Computed values

Q: What does r²SCAN+rVV10 give for Be2ThBa2As4 (C2/m)?
A: The calculated VBM–CBM gap is 0.4 eV.

Task: estimate the r2SCAN meta-GGA result for AlZn2La5 (I4/mcm).
Answer: theoretical density 5.95 g/cm^3

Task: estimate the r2SCAN meta-GGA result for Cu2CdSiSe3S (Cm).
Answer: electron effective mass at 12° from the normal to the bc plane 0.15 m_0, effective electron mass in the b direction 0.15 m_0 and electron m* at 12° relative to the c axis 0.16 m_0

Q: What does r2SCAN meta-GGA give for BiGa2Hf5 (I4/mcm)?
A: The number of 6s electrons per bismuth atom in filled states is 1.5, the centre of gravity of the occupied Bi 6s states with respect to the Fermi energy is -12.15 eV, the number of 6p electrons per bismuth atom in filled states is 3.5 and the centre of gravity of the occupied Bi 6p states with respect to the Fermi energy is -3.86 eV.

Task: estimate the r2SCAN meta-GGA result for Na2NbO6As (C2/c).
Answer: Eg (r2SCAN, no SOC) 3.83 eV

Task: estimate the r2SCAN meta-GGA result for ScRuIn5 (P4/mmm).
Answer: V/N 22 Å³ per atom

Q: What does r²SCAN+rVV10 give for antiperovskite Nd3PbN (Pm-3m) (remark: metallic, and in good metals electrons carry most of the heat)?
A: The K/G is 1.61, the longitudinal wave velocity is 4.22 km s⁻¹, the sound velocity vT (shear mode) is 2.46 km s⁻¹, the mean sound speed is 2.73 km s⁻¹, the θD is 278 K and the lower limit of lattice thermal conductivity is 0.60 W/(m·K).

Task: estimate the r2SCAN meta-GGA result for Al2PtPd9 (P4/mmm).
Answer: Pd 4d projected DOS at the Fermi level (states/eV per Pd atom) 0.87, Pt 5d projected DOS at the Fermi level (states/eV per Pt atom) 0.90 and Al 3p projected DOS at the Fermi level (states/eV per Al atom) 0.10

Task: estimate the PET-MAD-S 1.6 (machine-learned potential) result for Pb7S6Te (R-3m).
Answer: enthalpy of formation -0.7 eV atom⁻¹

Q: What does G0W0 from PBEsol give for Ni2Fe3 (R-3m)?
A: The G0W0/PBEsol hot-electron lifetime at 2 eV is 2.4 fs, the hot-electron inelastic scattering length at 2 eV by G0W0 starting from PBEsol is 0.9 nm, the hot-electron inelastic scattering length at 5 eV by G0W0 starting from PBEsol is 1.1 nm, the PBEsol+G0W0 quasiparticle lifetime of holes 2 eV below the Fermi level is 2.3 fs, the hot-hole inelastic scattering length at 2 eV by G0W0 starting from PBEsol is 0.4 nm and the IMFP of majority-spin electrons relative to minority-spin electrons at 2 eV (single-shot GW, PBEsol orbitals) is 29.3.

Task: estimate the r²SCAN+U result for Hg2CuCs3F9 (C2/m).
Answer: calculated VBM–CBM gap 1.8 eV

Task: estimate the r2SCAN meta-GGA result for Cd2Sb2O7 (Imma).
Answer: distance to the convex hull 12 meV/atom, atomization energy per atom 4.00 eV atom⁻¹, theoretical density 7.04 g/cm^3 and ΔEf with SOC -1.527 eV atom⁻¹

Q: What does r²SCAN with HSE06 band edges give for Hf3Si2 on top of Si(100), with interfacial H (remark: this method failed its lab check)?
A: The Schottky barrier height for electrons is 0.23 eV and the Schottky barrier height for holes is 0.89 eV.

Task: estimate the r²SCAN with HSE06 band edges result for vanadium incorporated on the yttrium sublattice in Cs3YP2O8 (P21) (Wyckoff position 2a (0.16, 0.15, 0.66)).
Answer: number of unpaired electrons per defect of charge +2 0.00, number of unpaired electrons per defect of charge +1 1, number of unpaired electrons per defect of charge 0 2 and number of unpaired electrons per defect of charge -1 3

Task: estimate the r²SCAN shifted to the HSE06 gap result for K3P6N11 (P4132).
Answer: threshold energy for direct absorption of 10 per micrometer 6.71 eV, α_dir(589 nm) 0.00 per μm and photovoltaic efficiency limit of a 0.5 μm film from direct optical transitions 0.0 %

Task: estimate the r²SCAN+U result for FeAgCsF6 (Pnma).
Answer: Weiss constant θ -196 K

Task: estimate the r2SCAN meta-GGA result for Fe5SiB2 (I4/mcm) (elements: metals).
Answer: formation energy of the most stable exchange antisite pair 1.48 eV

Q: What does r2SCAN meta-GGA give for Tl2BaSn2Te4 (C2/m) (+3% uniaxial strain along [010])?
A: The ΔE vs. the undeformed cell is 3.842 meV/atom and the uniaxial stress (tension positive) is 1.081 GPa.

Task: estimate the r2SCAN meta-GGA result for CuLu2B4O10 (P21/c).
Answer: C44 131 GPa, C55 117 GPa, C66 102 GPa, C15 11.1 GPa, C25 3.5 GPa and C35 1.0 GPa

Task: estimate the r2SCAN meta-GGA result for AlAg2Ca5 (I4/mcm).
Answer: average Bader charge of Ca 1.27 e, average Bader charge of Ag -1.73 e and average Bader charge of Al -2.89 e

Task: estimate the r2SCAN meta-GGA result for Rh3CrTi4 (P4/mmm).
Answer: imaginary part of the interband dielectric function at 3 eV 20 and imaginary part of the interband dielectric function at 5 eV 12

Task: estimate the r2SCAN meta-GGA result for the (001) surface of monoclinic NiP2 (C2/c) (ending in P over Ni).
Answer: average surface stress (fxx + fyy)/2 (positive in tension) 3.2 N/m

Task: estimate the DFT (PBEsol) result for GeSi4C5 (Cm) (remark: without LO-TO splitting).
Answer: highest optical phonon frequency at Γ 907 cm^-1

Q: What does r²SCAN+rVV10 give for niobium silicon tellurium oxide glass (Nb0.35Si0.07Te0.58O2.175) (remark: a learned potential made the glass)?
A: The specific heat capacity in the harmonic approximation at 100 K is 0.191 J g⁻¹ K⁻¹, the specific heat capacity in the harmonic approximation at 150 K is 0.273 J g⁻¹ K⁻¹, the specific heat capacity in the harmonic approximation at 200 K is 0.335 J g⁻¹ K⁻¹, the specific heat capacity in the harmonic approximation at 250 K is 0.381 J g⁻¹ K⁻¹, the specific heat capacity in the harmonic approximation at 300 K is 0.416 J g⁻¹ K⁻¹ and the specific heat capacity in the harmonic approximation at 400 K is 0.462 J g⁻¹ K⁻¹.